PW91 predicts that ordered Cd0.25Hg0.25Zn0.5Te [#8] has a harmonic mean of the directional hole effective masses of 0.112 m0.
GGA-PBE gives RbInClBr [#99] a harmonic mean of the directional hole effective masses of 1.175 m0.
r²SCAN predicts that ordered In0.5Sc0.5N [#156] (remark: doubtful) has a harmonic mean of the directional hole effective masses of 0.574 m0.
PBE+D3(BJ) gives calcite calcium carbonate a harmonic mean of the directional hole effective masses of 2.504 m0.